Calculated properties

Q: What does r2SCAN+rVV10 give for Ag2HgGeTe3S (Cm)?
A: The K/μ is 3.28, the compressional wave velocity is 2.90 km/s, the shear sound velocity is 1.35 km/s, the Debye sound velocity v_D is 1.52 km/s, the Debye characteristic temperature is 147 K and the minimum lattice thermal conductivity κ_min is 0.33 W/mK.

Q: What does r2SCAN+U+rVV10 give for AuNiRb2Br6 (I4/mmm)?
A: The heat of formation is -1.01 eV/atom.

Task: estimate the r2SCAN+U result for Fe4CaO6 (Cmcm).
Answer: modulus of rigidity (G) 71.6 GPa, Young's modulus (Y) 188 GPa, lateral contraction ratio ν 0.31, mass density 5.12 g cm⁻³, hydrostatic bulk modulus 168 GPa and elastic anisotropy index Aᵁ 0.23

Q: What does PET-OMAD-S (machine-learned potential) give for AlPd (P2_13)?
A: The longitudinal sound velocity v_l (polycrystalline) is 5.545 km/s, the transverse elastic wave velocity in the polycrystal is 2.921 km/s and the Debye temperature Θ_D from the average sound velocity is 401.1 K.

Q: What does r2SCAN + SOC give for free carriers (electrons) in Nb2Ba4O9 (P-3m1)?
A: The thermopower S with 1e+18 carriers/cm³ at 900 K is -770 uV/K, the thermopower S with 1e+19 carriers/cm³ at 900 K is -571 uV/K, the thermopower S with 1e+20 carriers/cm³ at 900 K is -373 uV/K and the thermopower S with 1e+21 carriers/cm³ at 900 K is -176 uV/K.

Task: estimate the PET-MAD, by classical dynamics at 300 K result for SrCaP2 (P-62m) (temperature: 1200).
Answer: linear thermal expansion coefficient at room temperature from molecular dynamics with a universal interatomic potential 14.0 ppm/°C

Q: What does r2SCAN+rVV10 give for GaCe3Br3 (Pm-3m)?
A: The interband ε_2 at 0.5 eV is 21, the interband ε_2 at 0.75 eV is 14, the interband ε_2 at 1 eV is 15, the interband ε_2 at 1.25 eV is 11, the interband ε_2 at 1.5 eV is 12 and the interband ε_2 at 2 eV is 7.4.

Q: What does r2SCAN+rVV10 give for Bi4PaLaSr2 (P2/m)?
A: The formation energy relative to the convex hull is 14 meV per atom, the cohesive energy of the solid is 4.09 eV/atom, the mass density is 7.93 g cm⁻³ and the ΔH_f (incl. SOC) is -0.961 eV/atom.